First-principles data

Ba2CuSe3 (P4/nmm) | PET-MAD, harmonic, on a structure that the potential relaxed and DFT didn't | upper edge divided by lower edge of the lowest-frequency gap in the phonon spectrum computed with a machine-learning force field (1 without a gap): 1.1 | zero-point vibrational energy (ZPVE) from a machine-learning interatomic potential: 18.8 meV/atom | vibrational entropy at 298 K by a learned potential: 274.2 J/(mol K)
amorphous aluminum zirconium titanium oxide (Al₀.₇₅Zr₀.₂Ti₀.₀₅O₁.₆₂₅) | r²SCAN+rVV10 (remark: a learned potential made the glass) | vibrational entropy at 300 K: 1.73 k_B per atom | zero-point energy: 85.3 meV/atom
Ta4NbW3 (Pmmm) | DFT-r2SCAN | E above hull: 15 meV/atom | E_coh per atom: 7.84 eV per atom | electronic DOS g(EF): 0.89 per eV per atom | γ_bare: 16.80 mJ/(mol K²) | mass density: 16.63 g/cm3 | ΔHf (incl. SOC): -0.065 eV per atom
YCo3B2 (P6/mmm) | PBEsol+DMFT | linear specific heat coefficient γ: 9.060 mJ/(mol K²) [experimental value: Sommerfeld coefficient 13.92 mJ/(mol K²) (specific heat)]
Nb₂Rh₂In (No. 139) | PBEsol+DMFT | linear specific heat coefficient γ: 13.325 mJ/(mol K²)
Y₄NiMn₃O₁₂ (No. 2) | r²SCAN+U, quasi-harmonic to first order, at constant pressure, with the electrons' part, if any | r2SCAN+U isobaric heat capacity at 300 K: 396 J/(mol K)
SrPdAuGa₂ (No. 129) | DFT-r2SCAN | E above hull: 0.0 meV/atom | E_coh per atom: 3.71 eV per atom | electronic DOS g(EF): 0.39 per eV per atom | γ_bare: 4.55 mJ/(mol K²) | mass density: 8.52 g/cm3 | ΔHf (incl. SOC): -0.724 eV per atom
amorphous Si₀.₁₄₃B₀.₈₅₇:H (9 at.% H, 1.985 g/cc) | r²SCAN+rVV10 (remark: a learned potential made the glass) | vibrational entropy at 300 K: 1.078 k_B per atom | zero-point energy: 121 meV/atom
HfFe4Pd (F-43m) | PBEsol+DMFT | linear specific heat coefficient γ: 181.68 mJ/(mol K²)
Cs₅AuBr₄ (No. 139) | r²SCAN+rVV10 | heat capacity Cv at 50 K: 195 J/(mol K) | heat capacity Cv at 100 K: 233 J/(mol K) | heat capacity Cv at 200 K: 245 J/(mol K) | heat capacity Cv at 298 K: 248 J/(mol K) | heat capacity Cv at 600 K: 249 J/(mol K) | heat capacity Cv at 1000 K: 249 J/(mol K)
Mn₃Cr₃O₈ (No. 12) | r²SCAN+U | heat capacity Cv at 50 K: 22 J/(mol K) | heat capacity Cv at 100 K: 83 J/(mol K) | heat capacity Cv at 200 K: 196 J/(mol K) | heat capacity Cv at 298 K: 260 J/(mol K) | heat capacity Cv at 600 K: 322 J/(mol K) | heat capacity Cv at 1000 K: 339 J/(mol K)
Ni₂ScSbO₆ (No. 146) | r²SCAN+U | heat capacity Cv at 50 K: 16 J/(mol K) | heat capacity Cv at 100 K: 64 J/(mol K) | heat capacity Cv at 200 K: 145 J/(mol K) | heat capacity Cv at 298 K: 188 J/(mol K) | heat capacity Cv at 600 K: 231 J/(mol K) | heat capacity Cv at 1000 K: 242 J/(mol K)